First-principles data

[HSE06 + SOC] trigonal Cu2Mg2Sb4Sr3 (P-3m1, No. 164), hole transport: peak thermoelectric power factor per relaxation time at 600 K for a thermopower magnitude of 100 μV/K or more = 5.5 ×10¹⁰ W/(m K² s), peak thermoelectric power factor per relaxation time at 900 K for a thermopower magnitude of 100 μV/K or more = 11 ×10¹⁰ W/(m K² s)
[r2SCAN + SOC] YI3 (R-3), holes: peak thermoelectric power factor per relaxation time at 300 K for a thermopower magnitude of 100 μV/K or more = 6.7 ×10¹⁰ W/(m K² s)
[HSE06 + SOC] monoclinic Br2O5Sb4 (P21/c, No. 14), conduction electrons: maximum S²σ/τ at 300 K = 4.8 ×10¹⁰ W/(m K² s), maximum S²σ/τ at 600 K = 17 ×10¹⁰ W/(m K² s), maximum S²σ/τ at 900 K = 28 ×10¹⁰ W/(m K² s)
[HSE06 + SOC] monoclinic In2S5 (Cc, No. 9), conduction electrons: maximum S²σ/τ at 300 K = 2.3 ×10¹⁰ W/(m K² s), maximum S²σ/τ at 600 K = 6.1 ×10¹⁰ W/(m K² s), maximum S²σ/τ at 900 K = 11 ×10¹⁰ W/(m K² s)
[HSE06 + SOC] SrCaSn2Te4 (P2/m), holes: peak thermoelectric power factor per relaxation time at 300 K for a thermopower magnitude of 100 μV/K or more = 2.0 ×10¹⁰ W/(m K² s), peak thermoelectric power factor per relaxation time at 600 K for a thermopower magnitude of 100 μV/K or more = 12 ×10¹⁰ W/(m K² s)
[r2SCAN + SOC] Li6O(PO4)Cl (F-43m), electrons: maximum S²σ/τ at 300 K = 3.2 ×10¹⁰ W/(m K² s), maximum S²σ/τ at 600 K = 8.7 ×10¹⁰ W/(m K² s), maximum S²σ/τ at 900 K = 16 ×10¹⁰ W/(m K² s)
[r2SCAN + SOC] emplectite (BiCuS2), hole transport (remark: The undoped crystal's own electrons and holes change the coefficient by 10 μV/K or more up to 10¹⁹ per cm³ at 600 K and up to 10²⁰ at 900 K, and the second set's often at heavier doping and lower temperature too. Those values, of which some even have their sign reversed, hang on the gap, and on giving electrons and holes the same relaxation time. r2SCAN usually makes a gap too narrow): peak thermoelectric power factor per relaxation time at 300 K for a thermopower magnitude of 100 μV/K or more = 9.9 ×10¹⁰ W/(m K² s)
[r2SCAN + SOC] cubic SeTe3Zn4 (P-43m, No. 215), conduction electrons: maximum S²σ/τ at 300 K = 3.1 ×10¹⁰ W/(m K² s), maximum S²σ/τ at 600 K = 8.8 ×10¹⁰ W/(m K² s), maximum S²σ/τ at 900 K = 16 ×10¹⁰ W/(m K² s)
[r2SCAN + SOC] monoclinic AgO2Pd (P2/m, No. 10), hole transport (remark: The undoped crystal's own electrons and holes change the coefficient by 10 μV/K or more up to 10¹⁸ per cm³ at 300 K, up to 10²⁰ at 600 K and up to 10²¹ at 900 K, and the second set's often at heavier doping and lower temperature too. Those values, of which some even have their sign reversed, hang on the gap, and on giving electrons and holes the same relaxation time. r2SCAN usually makes a gap too narrow. HSE06 gives these bands a gap of 1.23 eV): maximum S²σ/τ at 300 K = 12 ×10¹⁰ W/(m K² s), maximum S²σ/τ at 600 K = 27 ×10¹⁰ W/(m K² s), maximum S²σ/τ at 900 K = 34 ×10¹⁰ W/(m K² s)
[r2SCAN + SOC] Na3As-type lithium phosphide, hole transport (remark: The undoped crystal's own electrons and holes change the coefficient by 10 μV/K or more up to 10¹⁸ per cm³ at 900 K, and the second set's often at heavier doping and lower temperature too. Those values hang on the gap, and on giving electrons and holes the same relaxation time. r2SCAN usually makes a gap too narrow. HSE06 gives these bands a gap of 1.28 eV): maximum S²σ/τ at 300 K = 11 ×10¹⁰ W/(m K² s), maximum S²σ/τ at 600 K = 29 ×10¹⁰ W/(m K² s), maximum S²σ/τ at 900 K = 53 ×10¹⁰ W/(m K² s)
[r2SCAN + SOC] trigonal barium magnesium niobate (Ba3MgNb2O9) (P-3m1, No. 164), hole transport: maximum S²σ/τ at 300 K = 34 ×10¹⁰ W/(m K² s), maximum S²σ/τ at 600 K = 53 ×10¹⁰ W/(m K² s), maximum S²σ/τ at 900 K = 61 ×10¹⁰ W/(m K² s)
[r2SCAN + SOC] trigonal Ga2Mg2S5 (P-3m1, No. 164), conduction electrons: maximum S²σ/τ at 300 K = 9.3 ×10¹⁰ W/(m K² s), maximum S²σ/τ at 600 K = 29 ×10¹⁰ W/(m K² s), maximum S²σ/τ at 900 K = 54 ×10¹⁰ W/(m K² s)
[HSE06 + SOC] trigonal AlBaHSi (P3m1, No. 156), conduction electrons: maximum S²σ/τ at 300 K = 18 ×10¹⁰ W/(m K² s), maximum S²σ/τ at 600 K = 41 ×10¹⁰ W/(m K² s), maximum S²σ/τ at 900 K = 67 ×10¹⁰ W/(m K² s)
[HSE06 + SOC] orthorhombic sodium tetrafluoroaluminate (NaAlF4) (Cmcm, No. 63), conduction electrons: maximum S²σ/τ at 300 K = 3.2 ×10¹⁰ W/(m K² s), maximum S²σ/τ at 600 K = 8.9 ×10¹⁰ W/(m K² s), maximum S²σ/τ at 900 K = 16 ×10¹⁰ W/(m K² s)
[HSE06 + SOC] trigonal As2Be2Mg (P-3m1, No. 164), conduction electrons: peak thermoelectric power factor per relaxation time at 900 K for a thermopower magnitude of 100 μV/K or more = 25 ×10¹⁰ W/(m K² s)
[r2SCAN + SOC] AgAlGeSe4 (I-4), electrons: maximum S²σ/τ at 300 K = 7.2 ×10¹⁰ W/(m K² s), maximum S²σ/τ at 600 K = 21 ×10¹⁰ W/(m K² s), maximum S²σ/τ at 900 K = 32 ×10¹⁰ W/(m K² s)
[r2SCAN + SOC] orthorhombic Mg2S2SeZn (Cmc21, No. 36), conduction electrons: maximum S²σ/τ at 300 K = 2.0 ×10¹⁰ W/(m K² s), maximum S²σ/τ at 600 K = 5.4 ×10¹⁰ W/(m K² s), maximum S²σ/τ at 900 K = 9.8 ×10¹⁰ W/(m K² s)
[r2SCAN + SOC] hexagonal Ba4O9Ta2 (P63/m, No. 176), hole transport (remark: The holes are so heavy that they may hop rather than move in bands, which the calculation assumes): maximum S²σ/τ at 300 K = 10 ×10¹⁰ W/(m K² s), maximum S²σ/τ at 600 K = 11 ×10¹⁰ W/(m K² s), maximum S²σ/τ at 900 K = 11 ×10¹⁰ W/(m K² s)
[r2SCAN + SOC] delafossite CuN2Nb, conduction electrons (remark: The undoped crystal's own electrons and holes change the coefficient by 10 μV/K or more up to 10¹⁸ per cm³ at 600 K and up to 10¹⁹ at 900 K, and the second set's often at heavier doping and lower temperature too. Those values hang on the gap, and on giving electrons and holes the same relaxation time. r2SCAN usually makes a gap too narrow. HSE06 gives these bands a gap of 1.12 eV): peak thermoelectric power factor per relaxation time at 300 K for a thermopower magnitude of 100 μV/K or more = 11 ×10¹⁰ W/(m K² s), peak thermoelectric power factor per relaxation time at 600 K for a thermopower magnitude of 100 μV/K or more = 43 ×10¹⁰ W/(m K² s)
[HSE06 + SOC] orthorhombic RhScSi2 (Pnma, No. 62), hole transport: maximum S²σ/τ at 300 K = 0.040 ×10¹⁰ W/(m K² s), maximum S²σ/τ at 600 K = 0.56 ×10¹⁰ W/(m K² s), maximum S²σ/τ at 900 K = 1.6 ×10¹⁰ W/(m K² s)
[HSE06 + SOC] calcium ferrite-type CaAl2O4 (Pnma), holes: maximum S²σ/τ at 300 K = 7.5 ×10¹⁰ W/(m K² s), maximum S²σ/τ at 600 K = 15 ×10¹⁰ W/(m K² s), maximum S²σ/τ at 900 K = 23 ×10¹⁰ W/(m K² s)
[r2SCAN + SOC] orthorhombic potassium permanganate (KMnO4) (Pnma, No. 62), conduction electrons (remark: The electrons are so heavy that they may hop rather than move in bands, which the calculation assumes): maximum S²σ/τ at 300 K = 12 ×10¹⁰ W/(m K² s), maximum S²σ/τ at 600 K = 13 ×10¹⁰ W/(m K² s), maximum S²σ/τ at 900 K = 12 ×10¹⁰ W/(m K² s)
[r2SCAN + SOC] NdSF (P4/nmm), holes: peak thermoelectric power factor per relaxation time at 300 K for a thermopower magnitude of 100 μV/K or more = 8.4 ×10¹⁰ W/(m K² s)
[r2SCAN + SOC] rhombohedral Al2MgSe4 (R-3m, No. 166), conduction electrons: peak thermoelectric power factor per relaxation time at 300 K for a thermopower magnitude of 100 μV/K or more = 2.0 ×10¹⁰ W/(m K² s)